Simulation summary

Within r2SCAN+U, CsCoO2 (space group Cmce) is found to have a theoretical density of 4.80 g/cm3.